tetragonal BP3Ta8 (space group P422, tetragonal) by PBEsol → unit-cell volume (Z = 1) 177.4 Å³
orthorhombic AlB6Fe7 (space group Amm2, orthorhombic) by r2SCAN → unit-cell volume 245.0 Å³, number of formula units Z 2
tetragonal BaBr2Cl2Sr (space group P4mm, tetragonal) by PBEsol → unit cell volume 191.7 Å³, number of formula units Z 1
orthorhombic SZr3 (space group Cmcm, orthorhombic) by r2SCAN → unit-cell volume 313.0 Å³, number of atoms in the cell 16
orthorhombic AgIn2LiSe4 (space group P222_1, orthorhombic) by r2SCAN+rVV10 → unit cell volume (Z = 2) 428.5 Å³
monoclinic iron dioxide (FeO2) (space group C2/m, monoclinic) by r2SCAN+U+rVV10 → unit-cell volume 60.54 Å³, number of formula units Z 2, volume per atom 10.09 Å³
trigonal Au2In2Pd (space group P-3m1, trigonal) by PBEsol → unit cell volume 99.94 Å³, number of formula units Z 1
tetragonal Os2Si2Sm (space group I4/mmm, tetragonal) by r2SCAN → unit cell volume 170.5 Å³, number of formula units Z 2, volume per atom 17.05 Å³